DFT results

Rb3LaF6 (space group P21/c)
functional: r2SCAN
volume of the conventional unit cell (20 atoms): 445.2 Å³

ZrPd2Zn2 (space group P4/mbm)
functional: MACE-MPA-0 (machine-learned potential)
volume of the conventional unit cell (Z = 2): 160.4 Å³

VW2S4 (space group C2/m)
functional: PBEsol
volume of the conventional unit cell: 211.6 Å³
number of atoms in the cell: 14

LuHfN2Br (space group R-3m)
functional: r2SCAN+rVV10
volume of the conventional unit cell (hexagonal axes, 30 atoms): 528.0 Å³

Hf8NiCo3 (space group P4/mmm)
functional: PET-OMat-S (machine-learned potential)
volume of the conventional unit cell (Z = 1): 213.3 Å³

manganese telluride (space group Cmc21)
functional: PBEsol
volume of the conventional unit cell (Z = 4): 231.9 Å³

Ni2Pd13 (space group P-1)
functional: r2SCAN
volume of the conventional unit cell (Z = 1): 217.9 Å³

keatite (silica) (space group P43212)
functional: r2SCAN
volume of the conventional unit cell: 491.0 Å³
number of formula units Z: 12
volume per atom: 13.64 Å³